DFT results

LiSiBO4 in I-4; DFT (r2SCAN); cell volume V 131.6 Å³; number of atoms in the cell 14; volume per atom 9.400 Å³
Ni4Ru3FeNb4Mg4 in P-43m, cubic; PET-OMat-S (machine-learned potential); cell volume V 235.2 Å³; number of atoms in the cell 16; volume per atom 14.70 Å³
PbIr8ThSr2Ge6Si2 in P4/mmm, tetragonal; DFT-PBEsol; cell volume V 361.0 Å³; number of formula units Z 1; volume per atom 18.05 Å³
Sb6S4Te5 in C2/m, monoclinic; rVV10; cell volume V (30 atoms) 904.6 Å³
LuNi2B2C in I4/mmm; MACE-MPA-0 (machine-learned potential); cell volume V 126.2 Å³; number of atoms in the cell 12
Rh5GaS8 in F-43m, cubic; DFT (r2SCAN); cell volume V 972.7 Å³; number of atoms in the cell 56
Ge7Sn9 in P3m1, trigonal; DFT-PBEsol; cell volume V 469.8 Å³; number of atoms in the cell 16; volume per atom 29.36 Å³
ScLaNa2SeS3 in Pm, monoclinic; DFT-PBEsol; cell volume V 184.0 Å³; number of formula units Z 1